Calculated properties

- K3NO4 (Pnma, No. 62): hybrid DFT (HSE06) computed E_g^dir 5.63 eV, computed E_g (with SOC) 5.63 eV
- carlfriesite (CaTe3O8): GW (G0W0 from r2SCAN) computed E_g^dir 4.37 eV, Z_VBM 0.78, quasi-particle pole strength at the conduction band bottom 0.81, computed E_g (with SOC) 4.25 eV, computed direct band gap with SOC 4.33 eV
- RbNbOBr2Cl2 (C2, No. 5): hybrid DFT (HSE06) computed E_g^dir 3.16 eV, computed E_g (with SOC) 2.95 eV
- Cu3ZnGa2Si5AsP12 (P1, No. 1): DFT (r2SCAN) computed E_g^dir 0.83 eV